Ho1 K1 S2 (space group #166) by r2SCAN (remark: 4f moments left out) => magnetic moment 0.00 μB/formula unit
Pt5Ni (space group Cmmm) by LDA => magnetic moment 1.15 μB/formula unit
K5 Te3 (space group #87) by r2SCAN => magnetic moment 0.00 μB/formula unit
B2 Nd3 Ni13 (space group #191) by PBE (remark: in its own antiferromagnetic order; 4f moments left out) => magnetic moment 0.00 μB/formula unit
Fe1 Pt6 W1 (space group #123) by HISS => magnetic moment 0.00 μB/formula unit
Cr7 Te8 (space group #12) by v2-sregTM => magnetic moment 24.25 μB/formula unit
K4 Mn15 S21 (space group #12) by r2SCAN (remark: the magnetic order is undecided) => magnetic moment 37.82 μB/formula unit
Hg1 S2 Sr1 (space group #12) by r2SCAN => magnetic moment 0.00 μB/formula unit
I3 La2 O3 Sm1 (space group #67) by r2SCAN (remark: 4f moments left out) => magnetic moment 0.00 μB/formula unit
K3MoO5 (space group P63mc) by r²SCAN+U => magnetic moment 0.00 μB/formula unit
Mn1 O2 Zn1 (space group #141) by PBE (remark: other calculations of this phase find no net moment) => magnetic moment 4.96 μB/formula unit
Mg1 O1 Y2 (space group #166) by PBEsol => magnetic moment 0.00 μB/formula unit